Calculated properties

Formula & Space group & Method & Energy width ΔE of the hyperbolic window [eV] & Average interband dielectric loss factor ε″ over the 800–2500 nm band \\
\hline
Mo5Ti4 & C2/m & r²SCAN & 0.00 & 54 \\
IrInGa & P-62m & r²SCAN & 0.00 & 47 \\
Sc4Ir3In & P4/mmm & r²SCAN & 0.00 & 39 \\
Al2Co9V & P4/mmm & r²SCAN & 0.00 & 54 \\
Dy5Ni2Sb & I4/mcm & r²SCAN & 0.00 & 38 \\
CuIn3Mg3Ni2 & P-62m & r²SCAN & 0.00 & 51 \\
Al4Au4La3 & Immm & r²SCAN & 0.00 & 33 \\
Ag5Ca2Ga2 & P4/mmm & r²SCAN & 0.00 & 34 \\
MgRuY & P-62m & r²SCAN & 0.00 & 49 \\
Ag2AuSc & I-4m2 & r²SCAN & 0.00 & 34 \\
Y2Mg3Ag2 & C2/m & r²SCAN & 0.00 & 41 \\
B2Co3Mg & P6/mmm & r²SCAN & 0.00 & 26 \\